{"formula": "In5Al2NP6", "sg": "Cm", "xc": "GFN1-xTB (tight binding)", "Voigt–Reuss–Hill shear modulus [GPa]": 28.17, "VRH Young's modulus [GPa]": 74.46, "Poisson's ratio (Hill)": 0.322, "empirically estimated Vickers hardness [GPa]": 4.253}
{"formula": "cubic NiO6Ra2Ta", "sg": "Fm-3m, no. 225", "xc": "r²SCAN+U", "saturation magnetisation μ_0M_s [T]": 0.084, "spin polarisation P(E_F) [%]": 100}
{"formula": "monoclinic AgF8Y2", "sg": "C2/m, no. 12", "case": "lattice fixed to that of La2AgF8", "xc": "DFT (r2SCAN)", "frequency of the lowest Γ-point optical mode (negative values denote imaginary frequencies) [1/cm]": 67.13}
{"formula": "DyNbO4", "sg": "C2/c", "case": "at 600 K", "xc": "DFT (r2SCAN)", "median mean free path Λ of thermal energy carriers [nm]": 7.6, "median v_g of heat-carrying phonons [km/s]": 2.8, "median phonon lifetime (heat-carrying modes) [ps]": 2.3}